Computed values

Hf$_4$C$_3$O (R$\bar{3}$m) by r2SCAN → V/N 12.4 Å³ per atom
YPtCrO$_6$ (P$\bar{3}$1c) by r2SCAN → N_4d(E$_F$) of Y in states/(eV·Y atom) 0.085, N_5d(E$_F$) of Pt in states/(eV·Pt atom) 0.46, N_3d(E$_F$) of Cr in states/(eV·Cr atom) 1.30, N_2p(E$_F$) of O in states/(eV·O atom) 0.26